Simulation summary

Compound; Symmetry; Functional; Result
Ni5CrO4(BO3)2; Pmc21; r2SCAN+U; "states at the Fermi level per eV per atom of its element (Ni 3d) 0.038; states at the Fermi level per eV per atom of its element (Cr 3d) 0.027; states at the Fermi level per eV per atom of its element (B 2p) 0.001; states at the Fermi level per eV per atom of its element (O 2p) 0.036"
Hg5 Te1 Tl2; #8; DFT (r2SCAN); "states at the Fermi level per eV per atom of its element (Hg 5d) 0.001; states at the Fermi level per eV per atom of its element (Tl 6s) 0.013; states at the Fermi level per eV per atom of its element (Tl 6p) 0.096; states at the Fermi level per eV per atom of its element (Te 5s) 0.006; states at the Fermi level per eV per atom of its element (Te 5p) 0.032"
Br6 Cu2 Sb1; #12; r2SCAN+rVV10; "sizes of spin moments (with spin-orbit coupling, Cu) 0.29 μB; net spin moment (with spin-orbit coupling) 0.97 μB per formula unit"
Ag1 Au1 Hf1 In1; #216; DFT (r2SCAN); "interband ε2 (3 eV) 14; interband ε2 (5 eV) 9.2"